Simulation summary

With r2SCAN+U, we obtain for BaNi(CO$_3$)$_2$ (R-3) an effective mass of holes in the a–b plane of 3.2 mₑ and a hole effective mass along the c axis of 8.7 mₑ. Calculations on Na$_2$Li$_2$CeO$_4$ (C2/m) with r2SCAN yield a m$_h$* (20° from c*) of 1.8 mₑ, a hole effective mass at 20 degrees from the crystallographic a direction of 9.5 mₑ and a b-axis hole effective mass of 21 mₑ. With r2SCAN+U, we obtain for Na$_2$Mn$_3$O$_7$ (P-1) a m* of holes at 2° from the c-axis of 8.0 mₑ and an effective hole mass at 27 degrees from the direction perpendicular to the a–c plane of 17 mₑ. With r2SCAN+rVV10, we obtain for Ba$_5$Cd$_2$As$_4$O$_2$ (C2/m) a b-axis hole effective mass of 0.21 mₑ, a hole effective mass at 18 degrees from the direction perpendicular to the bc plane of 0.98 mₑ and a m* of holes at 18° from the c-axis of 1.9 mₑ. With r2SCAN+rVV10, we obtain for AuSbTe (C2/c) a m* of holes at 29° from the c-axis of 0.18 mₑ, a b-axis hole effective mass of 0.21 mₑ and a hole effective mass at 29 degrees from the direction perpendicular to the bc plane of 0.45 mₑ. With r2SCAN, we obtain for K4TlY3O8 (R-3m) an effective mass of holes in the a–b plane of 1.7 mₑ and a hole effective mass along the c axis of 4.1 mₑ. With r2SCAN+U, we obtain for Li$_5$NiCl$_8$ (Cmmm) a b-axis hole effective mass of 6.4 mₑ, a m$_h$* along a of 15 mₑ and a hole effective mass along the c axis of 20 mₑ. Calculations on SrLa$_3$MgAlO$_8$ (Amm2) with r2SCAN yield a hole effective mass along the c axis of 0.92 mₑ, a m$_h$* along a of 4.3 mₑ and a b-axis hole effective mass of 4.9 mₑ.